Calculated properties

Cd2Hg2ZnSe5 (space group R3m); BEEF-vdW; average volume per atom 30 Å3/atom
NbPt2 (space group Immm); r2SCAN+rVV10; net magnetic moment μ 0.0 Bohr magnetons per atom
4H-silicon carbide, point defect W_C, 2b position, fractional coordinates 1/3, 2/3, 0.44; r2SCAN with HSE06 band edges (remark: further charges may be stable); charge-state transition level (2+/3+) referenced to the VBM 0.72 eV; charge-state transition level (2+/3+) under the CBM 2.42 eV; charge-state transition level (0/+) referenced to the VBM 1.88 eV; donor ionization energy (0/+) 1.26 eV; acceptor ionization energy (−/0) 3.00 eV; charge-state transition level (−/0) under the CBM 0.14 eV [experimental value: SiC (4H, P63mc): defect level below the conduction band 1.45 eV (for W, deep donor (+/0), approximate optical photoionization threshold, photo-induced absorption threshold)]
CsInThCl6 (space group P-31c); r2SCAN+rVV10; electric field gradient Vzz at Cs 4.33 ×10²¹ V/m²; asymmetry parameter η of the Cs EFG tensor 0.00; abs(CQ) for Cs 0.359 MHz; frequency of the uppermost Cs NQR line 0.077 MHz; electric field gradient Vzz at In 1.76 ×10²¹ V/m²; asymmetry parameter η of the In EFG tensor 0.00
C25H34O3 (space group P1); r2SCAN+rVV10; bulk elastic modulus 11 GPa
Ba2MnS4 (space group I4/mmm); r2SCAN+rVV10; average volume per atom 25 Å3/atom
hafnium pentatelluride (space group Cmcm), conduction electrons; HSE06+SOC; thermopower S with 1e+18 carriers/cm³ at 300 K -151 μV/K; thermopower S with 1e+19 carriers/cm³ at 300 K -239 μV/K; thermopower S with 1e+20 carriers/cm³ at 300 K -140 μV/K; thermopower S with 1e+21 carriers/cm³ at 300 K -55 μV/K
delta-gallium selenide, uniaxial strain ∥ [1-100]: -1%; PET-OMat-S+D3(BJ) (machine-learned potential); lowest Γ-point phonon frequency excluding acoustic modes (imaginary reported as negative) 12.35 cm^-1
monoclinic indium monoselenide, self-trapped hole (STH); r2SCAN+rVV10 (remark: no self-trapped carrier was found); energy gain upon self-trapping 0.00 eV
AlBAs2 (space group R3m), ε_biax = -1% in the (0001) plane; DFT-PBEsol; εzz (z normal to the (0001) plane) 0.391 %
V6Cu3Ag (space group Amm2), ε_biax = +1% in the (100) plane; DFT-PBEsol; DOS within ~0.2 eV of EF 0.809 states/eV per atom; ΔE vs. the undeformed cell 2.485 meV atom⁻¹; half-trace of the in-plane stress tensor (compression negative) 3.064 GPa
Zr9Pd11 (space group I4/m), at 8 GPa; EAM (force field); average volume per atom 18 Å3/atom
Lu4Ni3Si3I (space group P63/mmc); DFT-r2SCAN; G 38 GPa; Young's modulus (Y) 100 GPa
AgPbF4 (space group I4/mcm); DFT-r2SCAN; Ag–F nearest-neighbor distance 2.10 Å; Pb–F nearest-neighbor distance 2.53 Å
Zr5Si2Sb2 (space group Cmce); DFT-r2SCAN; N(EF) with SOC 0.47 per eV per atom
SrAl2Ge2 (space group I4/mmm); DFT-r2SCAN; D(EF) 0.12 per eV per atom